Simulation summary

Sr<sub>2</sub>CrVO<sub>6</sub> in Fm-3m, cubic
functional: r2SCAN+U
per-axis rms displacement of Sr atoms from equilibrium at 0 K: 0.040 angstrom
per-axis rms displacement of Cr atoms from equilibrium at 0 K: 0.035 angstrom
per-axis rms displacement of V atoms from equilibrium at 0 K: 0.036 angstrom
per-axis rms displacement of O atoms from equilibrium at 0 K: 0.057 angstrom

Sr<sub>2</sub>GeAsN in P2<sub>1</sub>/m, monoclinic
functional: r2SCAN
per-axis rms displacement of Sr atoms from equilibrium at 0 K: 0.044 angstrom
per-axis rms displacement of Ge atoms from equilibrium at 0 K: 0.042 angstrom
per-axis rms displacement of As atoms from equilibrium at 0 K: 0.046 angstrom
per-axis rms displacement of N atoms from equilibrium at 0 K: 0.064 angstrom

PrCo(CN)<sub>6</sub> in P6<sub>3</sub>/mmc, hexagonal
functional: r2SCAN
per-axis rms displacement of Pr atoms from equilibrium at 0 K: 0.035 angstrom
per-axis rms displacement of Co atoms from equilibrium at 0 K: 0.040 angstrom
per-axis rms displacement of C atoms from equilibrium at 0 K: 0.067 angstrom
per-axis rms displacement of N atoms from equilibrium at 0 K: 0.086 angstrom

orthorhombic SrUO<sub>4</sub>
functional: r2SCAN
per-axis rms displacement of Sr atoms from equilibrium at 0 K: 0.043 angstrom
per-axis rms displacement of U atoms from equilibrium at 0 K: 0.026 angstrom
per-axis rms displacement of O atoms from equilibrium at 0 K: 0.064 angstrom

GaSnMoO<sub>6</sub> in P4<sub>2</sub>nm, tetragonal
functional: r2SCAN+U
per-axis rms displacement of Ga atoms from equilibrium at 0 K: 0.036 angstrom
per-axis rms displacement of Sn atoms from equilibrium at 0 K: 0.030 angstrom
per-axis rms displacement of Mo atoms from equilibrium at 0 K: 0.030 angstrom
per-axis rms displacement of O atoms from equilibrium at 0 K: 0.052 angstrom

LiCoAsO4 in Pnma
functional: r2SCAN+U
per-axis rms displacement of Li atoms from equilibrium at 0 K: 0.097 angstrom
per-axis rms displacement of Co atoms from equilibrium at 0 K: 0.041 angstrom
per-axis rms displacement of As atoms from equilibrium at 0 K: 0.035 angstrom
per-axis rms displacement of O atoms from equilibrium at 0 K: 0.058 angstrom

Na<sub>3</sub>Sr<sub>3</sub>GaP<sub>4</sub> in P6<sub>3</sub>mc, hexagonal
functional: r2SCAN+rVV10
per-axis rms displacement of Na atoms from equilibrium at 0 K: 0.076 angstrom
per-axis rms displacement of Sr atoms from equilibrium at 0 K: 0.045 angstrom
per-axis rms displacement of Ga atoms from equilibrium at 0 K: 0.043 angstrom
per-axis rms displacement of P atoms from equilibrium at 0 K: 0.054 angstrom

Cs<sub>3</sub>CdBr<sub>5</sub> in I4/mcm, tetragonal
functional: r2SCAN+rVV10
per-axis rms displacement of Cs atoms from equilibrium at 0 K: 0.053 angstrom
per-axis rms displacement of Cd atoms from equilibrium at 0 K: 0.049 angstrom
per-axis rms displacement of Br atoms from equilibrium at 0 K: 0.061 angstrom

KGd(CO<sub>3</sub>)<sub>2</sub> in C2/c, monoclinic
functional: r2SCAN
per-axis rms displacement of K atoms from equilibrium at 0 K: 0.063 angstrom
per-axis rms displacement of Gd atoms from equilibrium at 0 K: 0.033 angstrom
per-axis rms displacement of C atoms from equilibrium at 0 K: 0.054 angstrom
per-axis rms displacement of O atoms from equilibrium at 0 K: 0.068 angstrom

YGeF7 in P21
functional: r2SCAN
per-axis rms displacement of Y atoms from equilibrium at 0 K: 0.035 angstrom
per-axis rms displacement of Ge atoms from equilibrium at 0 K: 0.034 angstrom
per-axis rms displacement of F atoms from equilibrium at 0 K: 0.064 angstrom

BaSn<sub>2</sub>Te<sub>3</sub> in P-3m1, trigonal
functional: r2SCAN+rVV10
per-axis rms displacement of Ba atoms from equilibrium at 0 K: 0.041 angstrom
per-axis rms displacement of Sn atoms from equilibrium at 0 K: 0.050 angstrom
per-axis rms displacement of Te atoms from equilibrium at 0 K: 0.042 angstrom

FeS<sub>2</sub>O<sub>6</sub> in P-1, triclinic
functional: r2SCAN+U
per-axis rms displacement of Fe atoms from equilibrium at 0 K: 0.046 angstrom
per-axis rms displacement of S atoms from equilibrium at 0 K: 0.048 angstrom
per-axis rms displacement of O atoms from equilibrium at 0 K: 0.066 angstrom